First-principles data

When substitutional S on the N site (S_{N}) in α-Si3N4 (6c position, (x, y, z) = (0.0, 0.69, 0.04), growth chemical potentials minimizing the defect's E_form) is calculated with r2SCAN with HSE06 band edges, the midgap formation energy is 3.11 eV. When interstitial O (O_{i}) in SrAl4O7 [C2/c] (optimal growth conditions for forming the defect) is calculated with r2SCAN with HSE06 band edges (remark: further charges may be stable), the midgap formation energy is 1.84 eV. When substitutional Si on the Ga site (Si_{Ga}) in ordered Ga0.125Al0.875N [Cm] (optimal growth conditions for forming the defect) is calculated with r2SCAN with HSE06 band edges, the midgap formation energy is -0.20 eV. We ran r2SCAN+rVV10 with HSE06 band edges on a Sb antisite on the Bi site (Sb_{Bi}) in orthorhombic BiSbSe3 [Pnma] (optimal growth conditions for forming the defect) (remark: further charges may be stable) and found that its midgap formation energy is -0.02 eV. When Ni on Ta's site in beta-TaON [P21/c] (in the growth that favours it most) is calculated with r2SCAN with HSE06 band edges (remark: further charges may be stable), the midgap formation energy is 6.34 eV. When H at an interstitial site (H_{i}) in Ge3N4 [P31c] (optimal growth conditions for forming the defect) is calculated with r2SCAN with HSE06 band edges, the midgap formation energy is 0.71 eV. When substitutional Fe on the Cu site (Fe_{Cu}) in CuAl3As2Se2 [P-4m2] (optimal growth conditions for forming the defect) is calculated with r2SCAN with HSE06 band edges, the midgap formation energy is 0.67 eV. We ran r2SCAN with HSE06 band edges on a Se antisite on the O site (Se_{O}) in YBO2Se [Cmc21] (lattice site 4a (0 0.12 0.52), growth environment most favourable for its incorporation) and found that its midgap formation energy is 1.55 eV. When a vacant S site (Va_{S}) in HfS3 [P21/m] (Wyckoff site 2e at 0.62, 0.25, 0.83, growth conditions giving the lowest defect formation energy) is calculated with r2SCAN+rVV10 with HSE06 band edges, the midgap formation energy is 0.25 eV. We ran r2SCAN+rVV10 with HSE06 band edges on substitutional N on the Te site (N_{Te}) in ordered Hg0.5Cd0.5Te [P3m1] (lattice site 1a (0 0 0.37), growth environment most favourable for its incorporation) and found that its midgap formation energy is 3.76 eV. When substitutional Mg on the Ga site (Mg_{Ga}) in Ba2YGaTe5 [Cmc21] (optimal growth conditions for forming the defect) is calculated with r2SCAN+rVV10 with HSE06 band edges (remark: further charges may be stable), the midgap formation energy is 0.15 eV. We ran r2SCAN with HSE06 band edges on Se vacancy in CoPSe [Pbca] (in the growth that favours it most) and found that its midgap formation energy is 2.96 eV. When substitutional P on the S site (P_{S}) in MoS2 [P63/mmc] (optimal growth conditions for forming the defect) is calculated with r2SCAN+rVV10 with HSE06 band edges (remark: The perfect crystal gains by a distortion that a defect or a carrier set off in another calculation, so it is probably unstable at 0 K, and these numbers are for the undistorted form), the midgap formation energy is 0.94 eV. We ran r2SCAN with HSE06 band edges on N on P's site in pseudocubic Si3P4 [P-43m] (in the growth that favours it most) and found that its midgap formation energy is 1.68 eV. We ran r2SCAN+rVV10 with HSE06 band edges on substitutional La on the Sr site (La_{Sr}) in antiperovskite Sr3SnO [Pm-3m] (optimal growth conditions for forming the defect) and found that its midgap formation energy is 0.03 eV. When substitutional N on the S site (N_{S}) in sinnerite (Cu6As4S9) (lattice site 1a (0.25 0.49 1.01), growth environment most favourable for its incorporation) is calculated with r2SCAN with HSE06 band edges, the midgap formation energy is 1.90 eV. When substitutional In on the Cd site (In_{Cd}) in CsCdBr3 [P63/mmc] (optimal growth conditions for forming the defect) is calculated with r2SCAN+rVV10 with HSE06 band edges (remark: further charges may be stable), the midgap formation energy is 0.00 eV. We ran r2SCAN+rVV10 with HSE06 band edges on Mg on Cd's site in MgCd4S5 [R3m] (site 3a at 0 0 0.8, in the growth that favours it most) and found that its midgap formation energy is 0.06 eV. When substitutional S on the O site (S_{O}) in Ag2(NO3)Br [Pnma] (Wyckoff 8d, x = 0.07, y = 0.04, z = 0.62, at equilibrium with the competing phases the host would decompose into) is calculated with r2SCAN with HSE06 band edges (remark: further charges may be stable; By its imaginary polar vibration the perfect crystal would distort at 0 K, and these numbers are for the undistorted form), the midgap formation energy is 7.19 eV. We ran r2SCAN with HSE06 band edges on substitutional F on the O site (F_{O}) in cubic BaSnO3 [Pm-3m] (optimal growth conditions for forming the defect) (remark: further charges may be stable) and found that its midgap formation energy is -0.83 eV. We ran r2SCAN+rVV10 with HSE06 band edges on a vacant Cd site (Va_{Cd}) in ordered Cd0.5Zn0.5Te [P3m1] (optimal growth conditions for forming the defect) and found that its midgap formation energy is 0.63 eV. We ran r2SCAN+rVV10 with HSE06 band edges on substitutional O on the Te site (O_{Te}) in wurtzite MgTe (optimal growth conditions for forming the defect) and found that its midgap formation energy is 2.12 eV. When interstitial Mg (Mg_{i}) in 6H-RbMgF3 (optimal growth conditions for forming the defect) is calculated with r2SCAN with HSE06 band edges (remark: further charges may be stable), the midgap formation energy is 0.40 eV. We ran r2SCAN with HSE06 band edges on Al on Mg's site in wolframite-type MgWO4 [P2/c] (in the growth that favours it most) (remark: further charges may be stable) and found that its midgap formation energy is -0.61 eV.